Simulation summary

SevenNet-0 (machine-learned potential) gives Rh₃Cd₂In (P4/mmm, tetragonal) an elastic constant C44 of 63.99 GPa, a Poisson's ratio (Hill average) of 0.375, a longitudinal speed of sound in a polycrystal of 4.325 km/s, a transverse speed of sound in a polycrystal of 1.935 km/s and an elastic Debye temperature of 253.0 K.